Computed values

BaZnSbH [P4/nmm]; r2SCAN meta-GGA; volume of the conventional unit cell (8 atoms): 191.7 Å³; volume per atom: 23.96 Å³
AuRhGeS4 [Imma, #74]; DFT (PBEsol); volume of the conventional unit cell: 513.2 Å³; number of formula units Z: 4; volume per atom: 18.33 Å³